Calculated properties

[DFT (LDA)] Sr (space group Fm-3m): volume of the unit cell = 195.0 Å³, number of atoms in the cell = 4
[r²SCAN+D3(BJ)] AsPTe3 (space group P2/m, monoclinic): volume of the unit cell (Z = 2) = 271.1 Å³
[DFT-r2SCAN] Mn2Co12Ir12B (space group P3, trigonal): volume of the unit cell (27 atoms) = 343.2 Å³
[rev-vdW-DF2] Ta4AlC3 (space group P63/mmc): volume of the unit cell (16 atoms) = 204.5 Å³
[DFT-HSE06] RhGe2 (space group I4/mcm, tetragonal): volume of the unit cell (Z = 4) = 185.5 Å³
[r²SCAN-L] RuCu2 (space group Cmcm, orthorhombic): volume of the unit cell (12 atoms) = 152.2 Å³
[DFT-HSE06] Rb2CdPbTe4 (space group I-42m): volume of the unit cell (Z = 2) = 609.3 Å³
[DFT-PBEsol] InAu2Sb (space group P-6m2, hexagonal): volume of the unit cell = 89.49 Å³, number of atoms in the cell = 4
[DFT-HSE06] La3Au3Bi4 (space group I-43d): volume of the unit cell (40 atoms) = 1110 Å³
[r²SCAN+U] Gd3TiO6 (space group Cmc21, orthorhombic): volume of the unit cell (40 atoms) = 562.4 Å³, volume per atom = 14.06 Å³
[HSE03] ordered In0.625Al0.375P0.5Sb0.5 (space group R3m, rhombohedral): volume of the unit cell (hexagonal axes) = 1351 Å³, number of atoms in the cell = 48, volume per atom = 28.15 Å³
[DFT-r2SCAN] Sc5SbSe5 (space group C2/m): volume of the unit cell = 505.6 Å³, number of atoms in the cell = 22
[rMS-RPBEl] Ru7Si2O12 (space group C2/c, monoclinic): volume of the unit cell = 900.9 Å³, number of formula units Z = 4
[WC] AuCu2Mg (space group I-4m2, tetragonal): volume of the unit cell = 114.4 Å³, number of formula units Z = 2
[r²SCAN+rVV10] ZnGa2SiP4 (space group I-42m, tetragonal): volume of the unit cell (Z = 2) = 310.7 Å³
[DFT-PBEsol] NaScO2 (space group I41/amd, tetragonal): volume of the unit cell (Z = 4) = 179.9 Å³, volume per atom = 11.24 Å³